1. tetragonal LaCoGa6 [P4/mmm, #123], double counting: fixed, bands: r2scan, kelvin: 600: r2SCAN+DMFT at 600 K with a fixed double counting, paramagnetic paramagnetic DMFT band gap 0.0 eV, DMFT quasiparticle mass enhancement m*/mb 1.13, Sommerfeld coefficient γ per formula unit from DMFT 6.8 mJ/(mol K²), largest long-lived local moment along one axis in paramagnetic DMFT 0.11 μ_B, maximum root-mean-square z component of the instantaneous local moment in DMFT 1.34 μ_B
2. orthorhombic Li5Fe4Co2As6 [Cmm2, #35], double counting: fixed, bands: pbesol, kelvin: 600: PBEsol+DMFT at 600 K with a fixed double counting, paramagnetic paramagnetic DMFT band gap 0.0 eV, DMFT quasiparticle mass enhancement m*/mb 2.25, Sommerfeld coefficient γ per formula unit from DMFT 57.4 mJ/(mol K²), largest long-lived local moment along one axis in paramagnetic DMFT 0.98 μ_B, maximum root-mean-square z component of the instantaneous local moment in DMFT 2.04 μ_B
3. cubic HfTi7 [Im-3m, #229], u: 4.6, double counting: fixed, bands: pbesol, kelvin: 600: PBEsol+DMFT at 600 K with U = 4.6 eV and a fixed double counting, paramagnetic paramagnetic DMFT band gap 0.0 eV, DMFT quasiparticle mass enhancement m*/mb 1.39, Sommerfeld coefficient γ per formula unit from DMFT 62.5 mJ/(mol K²), largest long-lived local moment along one axis in paramagnetic DMFT 0.47 μ_B, maximum root-mean-square z component of the instantaneous local moment in DMFT 1.74 μ_B
4. rhombohedral MnFe3Si4 [R3, #146]: PBEsol+DMFT at 600 K with a fixed double counting, paramagnetic paramagnetic DMFT band gap 0.0 eV, DMFT quasiparticle mass enhancement m*/mb 1.67, Sommerfeld coefficient γ per formula unit from DMFT 32.2 mJ/(mol K²), maximum root-mean-square z component of the instantaneous local moment in DMFT 1.99 μ_B, largest long-lived local moment along one axis in paramagnetic DMFT 0.79 μ_B
5. rhombohedral VMo2MnB8 [R3m, #160], double counting: fixed, bands: r2scan, kelvin: 600: r2SCAN+DMFT at 600 K with a fixed double counting, paramagnetic paramagnetic DMFT band gap 0.0 eV, largest long-lived local moment along one axis in paramagnetic DMFT 1.42 μ_B, maximum root-mean-square z component of the instantaneous local moment in DMFT 2.26 μ_B